Crystal	Symmetry	Case	Functional	Maximum distance from N to its first-shell neighbors [Å]	ΔV/V [%]
GaAl<sub>3</sub>N<sub>3</sub>P	Amm2, #38	pressure: 15 GPa	r2SCAN	1.967	-7.801